When MnN (P6₃/mmc, #194) is calculated with r2SCAN, the field gradient Vzz (Mn) is -2.31 ×10²¹ V/m², the field gradient's asymmetry (Mn) is 0.02, the quadrupole coupling size (Mn) is 18.4 MHz, the highest NQR line (Mn) is 5.52 MHz, the field gradient Vzz (N) is -1.41 ×10²¹ V/m² and the field gradient's asymmetry (N) is 0.97.
When Fe₁₄NiIr (Cmmm, #65) is calculated with r2SCAN, the field gradient Vzz (Ni) is 1.86 ×10²¹ V/m², the field gradient's asymmetry (Ni) is 0.34, the quadrupole coupling size (Ni) is 7.29 MHz and the highest NQR line (Ni) is 3.71 MHz.
When TbMnB₄ (Pbam, #55) is calculated with r2SCAN, the field gradient Vzz (Mn) is 5.12 ×10²¹ V/m², the field gradient's asymmetry (Mn) is 0.59, the quadrupole coupling size (Mn) is 40.9 MHz and the highest NQR line (Mn) is 11.6 MHz.
When CaLaMnMoO6 (Pc) is calculated with r2SCAN+U, the field gradient Vzz (Ca) is -2.59 ×10²¹ V/m², the field gradient's asymmetry (Ca) is 0.38, the quadrupole coupling size (Ca) is 2.55 MHz, the highest NQR line (Ca) is 0.539 MHz, the field gradient Vzz (La) is -12.1 ×10²¹ V/m² and the field gradient's asymmetry (La) is 0.11.
When Zr₃IrAu₂Zn₃ (P6̄2m, #189) is calculated with r2SCAN, the field gradient Vzz (Zr) is 1.42 ×10²¹ V/m², the quadrupole coupling size (Zr) is 6.06 MHz, the highest NQR line (Zr) is 1.78 MHz, the field gradient Vzz (Zn) is -1.51 ×10²¹ V/m² and the field gradient's asymmetry (Zn) is 0.83.
When Co₄NiIn₅ (P4/mmm, #123) is calculated with r2SCAN, the field gradient Vzz (Ni) is -0.52 ×10²¹ V/m², the field gradient's asymmetry (Ni) is 0.29, the quadrupole coupling size (Ni) is 2.04 MHz and the highest NQR line (Ni) is 1.03 MHz.
When NbNi₄Zn (F4̄3m, #216) is calculated with r2SCAN, the field gradient Vzz (Nb) is 0.00 ×10²¹ V/m², the field gradient Vzz (Ni) is -4.70 ×10²¹ V/m², the field gradient's asymmetry (Ni) is 0.00, the quadrupole coupling size (Ni) is 18.4 MHz, the highest NQR line (Ni) is 9.21 MHz and the field gradient Vzz (Zn) is 0.00 ×10²¹ V/m².
We ran r2SCAN on Ra2CuScO4 (P4/mmm) and found that its field gradient Vzz (Ra) is 36.2 ×10²¹ V/m², its field gradient's asymmetry (Ra) is 0.00, its field gradient Vzz (Cu) is -10.6 ×10²¹ V/m², its field gradient's asymmetry (Cu) is 0.00, its quadrupole coupling size (Cu) is 56.6 MHz and its highest NQR line (Cu) is 28.3 MHz.
When YTiAs (I4/mmm, #139) is calculated with r2SCAN, the field gradient Vzz (As) is 2.43 ×10²¹ V/m², the field gradient's asymmetry (As) is 0.34, the quadrupole coupling size (As) is 18.3 MHz and the highest NQR line (As) is 9.33 MHz.
We ran r2SCAN+rVV10 on CsBiZnSe₃ (P2₁/m, #11) and found that its field gradient Vzz (Cs) is -5.27 ×10²¹ V/m², its field gradient's asymmetry (Cs) is 0.92, its quadrupole coupling size (Cs) is 0.437 MHz, its highest NQR line (Cs) is 0.085 MHz, its field gradient Vzz (Bi) is -7.11 ×10²¹ V/m² and its field gradient's asymmetry (Bi) is 0.32.
When C₁₀H₇BrN₂ (P2₁/c, #14) is calculated with r2SCAN+rVV10, the field gradient Vzz (Br) is 72.3 ×10²¹ V/m², the field gradient's asymmetry (Br) is 0.11, the quadrupole coupling size (Br) is 539 MHz and the highest NQR line (Br) is 270 MHz.
When YNi₂P₂ (P4/nmm, #129) is calculated with r2SCAN, the field gradient Vzz (Y) is 0.11 ×10²¹ V/m² and the field gradient's asymmetry (Y) is 0.00.
We ran r2SCAN+U on ilmenite-type NiMnO₃ (R3̄, #148) and found that its field gradient Vzz (Ni) is 0.48 ×10²¹ V/m², its field gradient's asymmetry (Ni) is 0.00, its quadrupole coupling size (Ni) is 1.88 MHz, its highest NQR line (Ni) is 0.939 MHz, its field gradient Vzz (Mn) is 0.81 ×10²¹ V/m² and its field gradient's asymmetry (Mn) is 0.00.
We ran r2SCAN on TaCrP (Pnma, #62) and found that its field gradient Vzz (Ta) is -8.42 ×10²¹ V/m², its field gradient's asymmetry (Ta) is 0.44, its quadrupole coupling size (Ta) is 646 MHz, its highest NQR line (Ta) is 136 MHz, its field gradient Vzz (Cr) is 1.86 ×10²¹ V/m² and its field gradient's asymmetry (Cr) is 0.04.
When NiIr₂Pt (Pmm2, #25) is calculated with r2SCAN, the field gradient Vzz (Ni) is 1.95 ×10²¹ V/m², the quadrupole coupling size (Ni) is 7.63 MHz and the highest NQR line (Ni) is 3.83 MHz.
We ran r2SCAN on AgCrZrS₄ (Imma, #74) and found that its field gradient Vzz (Zr) is -3.99 ×10²¹ V/m², its field gradient's asymmetry (Zr) is 0.55, its quadrupole coupling size (Zr) is 17.0 MHz and its highest NQR line (Zr) is 4.84 MHz.
We ran r2SCAN on HgSc(CO₃)₂ (P1̄, #2) and found that its field gradient Vzz (Sc) is -2.20 ×10²¹ V/m², its field gradient's asymmetry (Sc) is 0.31, its quadrupole coupling size (Sc) is 11.7 MHz and its highest NQR line (Sc) is 2.48 MHz.
When C₈H₁₁FeO₅ (P2₁/m, #11) is calculated with r2SCAN+rVV10, the field gradient Vzz (Fe) is -4.65 ×10²¹ V/m² and the field gradient's asymmetry (Fe) is 0.81.
We ran r2SCAN+rVV10 on PbGa₂Br₈ (C2/m, #12) and found that its field gradient Vzz (Pb) is -8.09 ×10²¹ V/m², its field gradient's asymmetry (Pb) is 0.79, its field gradient Vzz (Ga) is -3.67 ×10²¹ V/m², its field gradient's asymmetry (Ga) is 0.25, its quadrupole coupling size (Ga) is 15.2 MHz and its highest NQR line (Ga) is 7.67 MHz.
When ZrTi₃Ru₄ (Pmmm, #47) is calculated with r2SCAN, the field gradient Vzz (Zr) is 1.22 ×10²¹ V/m², the field gradient's asymmetry (Zr) is 0.72, the quadrupole coupling size (Zr) is 5.21 MHz and the highest NQR line (Zr) is 1.44 MHz.
When sudovikovite (PtSe₂) is calculated with r2SCAN+rVV10, the field gradient Vzz (Se) is -7.29 ×10²¹ V/m² and the field gradient's asymmetry (Se) is 0.00.
When Sc₃Ir₃Ge₂Si (P6̄2m, #189) is calculated with r2SCAN, the field gradient Vzz (Sc) is -1.04 ×10²¹ V/m², the field gradient's asymmetry (Sc) is 0.08, the quadrupole coupling size (Sc) is 5.53 MHz, the highest NQR line (Sc) is 1.18 MHz, the field gradient Vzz (Ge) is -5.03 ×10²¹ V/m² and the field gradient's asymmetry (Ge) is 0.00.
We ran r2SCAN+rVV10 on C18H12Br2S4 (P21/c) and found that its field gradient Vzz (Br) is 78.6 ×10²¹ V/m², its field gradient's asymmetry (Br) is 0.04, its quadrupole coupling size (Br) is 586 MHz and its highest NQR line (Br) is 293 MHz.
When Ba₆BiSe₂I₃ (C2/m, #12) is calculated with r2SCAN+rVV10, the field gradient Vzz (Bi) is 6.97 ×10²¹ V/m², the field gradient's asymmetry (Bi) is 0.06, the quadrupole coupling size (Bi) is 71.2 MHz, the highest NQR line (Bi) is 11.9 MHz, the field gradient Vzz (Se) is 2.09 ×10²¹ V/m² and the field gradient's asymmetry (Se) is 0.06.